- NaFe2Si2 in I4/mmm: r2SCAN, with independent particles film extinction coefficient at 193 nm 1.65, optical constant n of the film at a wavelength of 193 nm 1.37
- CeOCl in No. 129: r2SCAN+U bulk modulus B_0 77 GPa
- MoPd3Pt3 in No. 176: DFT-r2SCAN free-carrier plasma frequency 2.55 eV, rms Fermi velocity ⟨v_F²⟩^(1/2) 2.44 ×10⁵ m/s, ρλ 20.4 ×10⁻¹⁶ Ω m², lowest plasma frequency ω_p 2.40 eV, maximum plasma frequency 2.82 eV, ρ × λ (best axis) 17.7 ×10⁻¹⁶ Ω m²
- RhSbSe in Pca21: DFT-r2SCAN effective mass of electrons 0.94 mₑ
- ScAuIn2 in I4/mmm: DFT-r2SCAN principal EFG component V_zz at the Sc site 0.23 ×10²¹ V/m², (V_xx − V_yy)/V_zz at the Sc site 0.00, magnitude of C_Q(Sc) 1.24 MHz, highest nuclear quadrupole resonance frequency of scandium 0.265 MHz
- La3Ga3Al2SnO14 in No. 150, at a temperature of 300 K: DFT-r2SCAN κ_L along a 1.1 W/(m K), κ_L,b 1.1 W/(m K), κ_L along c 1.8 W/(m K)
- LaRhHg in Cmcm, (131) surface: DFT-r2SCAN work function 3.34 eV
- BaGe2F6 in No. 15: DFT-r2SCAN rms displacement of Ba along the a axis at 298 K 0.120 angstrom, rms displacement of Ba along the b axis at 298 K 0.127 angstrom, √⟨u_c²⟩ of Ba at 298 K 0.118 angstrom, rms displacement of Ge along the a axis at 298 K 0.126 angstrom, rms displacement of Ge along the b axis at 298 K 0.166 angstrom, √⟨u_c²⟩ of Ge at 298 K 0.145 angstrom
- TlGaTe2 in No. 140: PET-MAD-S 1.6 (machine-learned potential) G_VRH 12.38 GPa, Young's modulus (Voigt–Reuss–Hill average) 31.60 GPa, C11 35.74 GPa, C12 15.86 GPa, C13 13.15 GPa, C33 60.38 GPa
- YScO3 in No. 73, holes: r2SCAN + SOC S (600 K, doping 1e+18 cm⁻³) 787 μV/K, S (600 K, doping 1e+19 cm⁻³) 589 μV/K, S (600 K, doping 1e+20 cm⁻³) 391 μV/K, S (600 K, doping 1e+21 cm⁻³) 195 μV/K
- La3Ru2Pd2Ge4 in Immm: DFT-r2SCAN Ru–Ge nearest-neighbor distance 2.44 angstrom, shortest Ge–Ge bond length 2.49 angstrom, Pd–Ge nearest-neighbor distance 2.50 angstrom, La–Ru nearest-neighbor distance 3.23 angstrom, La–Pd nearest-neighbor distance 3.27 angstrom
- La2MnTiS6 in No. 14: DFT-r2SCAN C11 99.8 GPa, C12 58.6 GPa, C13 53.9 GPa, C22 126 GPa, C23 60.7 GPa, C33 133 GPa